First-principles data

DFT-r2SCAN gives In7Ge3 [No. 147] a unit cell volume of 2044 Å³ and a number of formula units Z of 8.